DFT results

Crystal	Space group	Functional	Result
SnGeC₆	P4̄2m	GGA-PBE	unit cell volume (8 atoms) 76.61 Å³
BaYRh₄	F4̄3m	r²SCAN	unit cell volume 450.2 Å³; number of formula units Z 4
La₄SnPTe₂	P2/m	HSE	unit cell volume 262.2 Å³; number of atoms in the cell 8
LiIrS₂	R3̄m	r²SCAN	unit cell volume (hexagonal axes) 192.7 Å³; number of atoms in the cell 12